| Crystal | Symmetry | Functional | Result |
|---|---|---|---|
| MgFeIrO6 | P-31c | r²SCAN+U | iron site moment 3.95 μB; iridium site moment -0.69 μB |
| orthorhombic Co$_5$Ga$_6$Rh | #65 | r2SCAN | rhodium site moment -0.06 μB |
| VPdPt14 | P4/mmm | r2SCAN | vanadium site moment 1.34 μB; palladium site moment -0.06 μB |
| Fe6NiIr | Cmmm | r2SCAN | nickel site moment 1.10 μB; iridium site moment 0.83 μB |
| tetragonal NiO$_2$Rb$_3$ | #92 | r2SCAN | nickel site moment 0.82 μB; oxygen site moment 0.10 μB |
| orthorhombic GdIn$_3$Pd$_3$Y$_2$ | #38 | r2SCAN | gadolinium site moment 7.13 μB |
| cubic Co$_2$NbSn | #225 | r2SCAN | cobalt site moment 1.44 μB; niobium site moment 0.21 μB |
| monoclinic CrGdO$_6$V | #9 | r²SCAN+U | gadolinium site moment 6.86 μB; chromium site moment 1.62 μB; vanadium site moment 0.08 μB |
| orthorhombic EuK$_2$O$_8$PW | #73 | r2SCAN | europium site moment 5.96 μB |
| orthorhombic FeHfV | #74 | r2SCAN | hafnium site moment -0.17 μB; vanadium site moment -0.95 μB; iron site moment 2.06 μB |
| HfCo4Ge2 | P42/mnm | r2SCAN | cobalt site moment 1.67 μB |
| Na5CmO5 | C2/m | r2SCAN | μ$_{Cm}$ 5.10 μB |